First-principles data

[PET-OMAD-S+D3(BJ) (machine-learned potential)] HfS2 in P-6m2: unit cell volume = 185.7 Å³, number of formula units Z = 3, volume per atom = 20.64 Å³
[rev-vdW-DF2] CTe3S in Cm: cell volume = 482.1 Å³, number of formula units Z = 4
[B3LYP] RbClO3 in R3m: cell volume (hexagonal axes) = 300.0 Å³, number of formula units Z = 3, volume per atom = 20.00 Å³
[r2SCANh] Li2FeF4 in Pbam: cell volume V (Z = 2) = 148.3 Å³, volume per atom = 10.59 Å³
[PBE] PbI2 in P42/mnm: unit-cell volume (6 atoms) = 287.6 Å³, volume per atom = 47.93 Å³
[r2SCAN] cuprite Cu2O: volume of the conventional unit cell (6 atoms) = 76.56 Å³, volume per atom = 12.76 Å³
[HSE06] Ba3Nb4O12 in Im-3m: volume of the conventional unit cell (Z = 2) = 524.4 Å³
[r2SCAN+rVV10] CdGa2SiN4 in Pmn21: cell volume = 184.5 Å³, number of atoms in the cell = 16
[r2SCAN] La2Ag4InAl3 in P-4m2: volume of the conventional unit cell (10 atoms) = 221.2 Å³
[PBEsol] Mn2BiAs in P-6m2: unit cell volume (4 atoms) = 72.56 Å³
[HSE06] Mo3Hg in Pm-3n: unit cell volume (8 atoms) = 129.4 Å³, volume per atom = 16.17 Å³
[rSCAN] SiGe7 in P-4m2: unit cell volume = 180.0 Å³, number of atoms in the cell = 8
[r2SCAN] NaCoPu2N4 in Cmcm: volume of the conventional unit cell (32 atoms) = 475.5 Å³
[revPBE] AgBiP2Se6 in R-3 (remark: it relaxed far from the starting structure): unit cell volume (hexagonal axes, Z = 6) = 2349 Å³
[MACE-MPA-0 (machine-learned potential)] Ta2O5 in Cmmm: conventional cell volume (14 atoms) = 198.8 Å³
[r2SCAN] beta-Fe2O3: unit cell volume (Z = 16) = 843.4 Å³
[PET-OMat-S+D3(BJ) (machine-learned potential)] zinc-blende ZnO: unit-cell volume (8 atoms) = 97.00 Å³
[r2SCAN+rVV10] C14H15NO2S in P-1: cell volume V (Z = 2) = 605.2 Å³
[PET-OMAD-S+D3(BJ) (machine-learned potential)] zinc-blende CdTe in F-43m: volume of the unit cell (Z = 4) = 263.7 Å³
[PBEsol] CaMgLa2 in Pmm2: unit-cell volume = 128.9 Å³, number of atoms in the cell = 4, volume per atom = 32.22 Å³
[PBE] hexagonal LaCl3: unit-cell volume (Z = 2) = 219.3 Å³
[r2SCAN] Cs24Al2Si2Sb6P6Te in P-3: unit cell volume (Z = 1) = 1836 Å³
[PBEsol] TlBi in Pm-3m: cell volume (2 atoms) = 58.90 Å³
[r2SCAN] δ-AuSn in P63/mmc: cell volume V = 92.06 Å³, number of formula units Z = 2